DFT results

At the LAK level, Li(H2SeO3)(HSeO3) (Pc) shows a volume of the conventional unit cell (Z = 2) of 264.0 Å³.